{"compound": "hexagonal Laves phase TbOs2", "system": "189Os nuclear gamma resonance (NGR) spectrum", "method": "DFT-r2SCAN", "mean IS (rel. to Ir-189 source) [mm/s]": -1.40}